We ran r2SCAN+rVV10 on monteponite (cadmium oxide) and found that its unit cell volume (8 atoms) is 103.0 Å³.
We ran DFT-PBE on Ga4Nb in Cmcm and found that its unit cell volume (20 atoms) is 335.2 Å³.
We ran DFT (r2SCAN) on AlCu in P-6m2 and found that its unit cell volume is 26.52 Å³, its number of atoms in the cell is 2 and its volume per atom is 13.26 Å³.
When Pd2InAl in Fm-3m is calculated with DFT (r2SCAN), the unit cell volume is 254.4 Å³ and the number of atoms in the cell is 16.
When CuInSn in P4/nmm is calculated with WC, the unit cell volume is 129.4 Å³ and the number of atoms in the cell is 6.
When AlAs2AuK2 in Pmma is calculated with DFT (r2SCAN), the unit cell volume is 331.2 Å³ and the number of formula units Z is 2.
When InMg6Sn2 in Immm is calculated with DFT (r2SCAN), the unit cell volume is 412.2 Å³ and the number of formula units Z is 2.
When InSb2Zn2 in Fmm2 is calculated with DFT (r2SCAN), the unit cell volume is 1030 Å³ and the number of formula units Z is 8.
We ran DFT-PBE on Co2CrGa16Y4 in P4/mmm and found that its unit cell volume is 410.6 Å³ and its number of formula units Z is 1.
We ran Stillinger-Weber (force field) on Cd4SSe2Te in P-42m and found that its unit cell volume is 227.4 Å³ and its number of formula units Z is 1.
We ran DFT (r2SCAN) on yttrium sesquicarbide in I-43d and found that its unit cell volume (40 atoms) is 560.0 Å³ and its volume per atom is 14.00 Å³.
We ran DFT-PBEsol on GaLuO3 in P63/mmc and found that its unit cell volume (10 atoms) is 119.2 Å³.
We ran DFT-PBEsol on NbSi2Zr2 in P4/mbm and found that its unit cell volume (10 atoms) is 173.3 Å³ and its volume per atom is 17.33 Å³.
When B6SiTi4 in Cmmm is calculated with DFT (r2SCAN), the unit cell volume is 209.7 Å³ and the number of formula units Z is 2.
We ran DFT (r2SCAN) on Pt5ZnAl2 in Cmmm and found that its unit cell volume is 231.6 Å³, its number of formula units Z is 2 and its volume per atom is 14.48 Å³.
We ran DFT-PBEsol on CdCsErSe3 in Cmcm and found that its unit cell volume is 730.9 Å³ and its number of atoms in the cell is 24.
When Al2As4BGa in Pmm2 is calculated with r2SCAN+rVV10, the unit cell volume is 162.1 Å³, the number of atoms in the cell is 8 and the volume per atom is 20.26 Å³.
We ran DFT (r2SCAN) on ZrNb2O6F2 in Cmm2 and found that its unit cell volume is 333.5 Å³ and its number of formula units Z is 2.
We ran DFT (r2SCAN) on Cs2O3Sn2 in Pmmn and found that its unit cell volume is 368.9 Å³ and its number of atoms in the cell is 14.
We ran r2SCAN+rVV10 on strontium trisulfide in Aea2 and found that its unit cell volume (16 atoms) is 393.0 Å³.
When MgPb in Pmma is calculated with EAM (force field) (remark: doubtful: it relaxed to a cell whose proportions differ from the given one's by over 8%), the unit cell volume is 102.7 Å³ and the number of formula units Z is 2.
When K2GaBC2 in C2/m is calculated with r2SCAN+D3(BJ), the unit cell volume (24 atoms) is 346.0 Å³ and the volume per atom is 14.42 Å³.
When NaPd in Fd-3m is calculated with DFT (LDA), the unit cell volume (16 atoms) is 265.1 Å³ and the volume per atom is 16.57 Å³.
We ran DFT-PBE on vacancy-ordered double perovskite Cs2SnBr6 in Fm-3m and found that its unit cell volume is 1426 Å³ and its number of atoms in the cell is 36.